Q: What does r²SCAN+rVV10 give for RuTlRbBr₆ [P312, #149]?
A: The electric field gradient Vzz at Ru is 0.23 ×10²¹ V/m², the asymmetry parameter η of the Ru EFG tensor is 0.00, the magnitude of the Ru quadrupole coupling constant is 2.58 MHz, the highest Ru NQR frequency is 0.773 MHz, the electric field gradient Vzz at Br is -30.3 ×10²¹ V/m² and the asymmetry parameter η of the Br EFG tensor is 0.55.

Q: What does r²SCAN+rVV10 give for Zn₂Cd₂TeSe₃ [C2, #5]?
A: The electric field gradient Vzz at Te is -1.29 ×10²¹ V/m² and the asymmetry parameter η of the Te EFG tensor is 0.17.

Q: What does DFT (r2SCAN) give for HfScSb [I4/mmm, #139]?
A: The electric field gradient Vzz at Sc is -3.11 ×10²¹ V/m², the asymmetry parameter η of the Sc EFG tensor is 0.00, the magnitude of the Sc quadrupole coupling constant is 16.5 MHz, the highest Sc NQR frequency is 3.54 MHz, the electric field gradient Vzz at Hf is -11.0 ×10²¹ V/m² and the asymmetry parameter η of the Hf EFG tensor is 0.08.

Task: estimate the DFT (r2SCAN) result for Nb₂InF₁₁ [Ibam, #72].
Answer: electric field gradient Vzz at In 1.74 ×10²¹ V/m², asymmetry parameter η of the In EFG tensor 0.55, magnitude of the In quadrupole coupling constant 32.5 MHz, highest In NQR frequency 5.28 MHz, electric field gradient Vzz at Nb 17.5 ×10²¹ V/m² and asymmetry parameter η of the Nb EFG tensor 0.72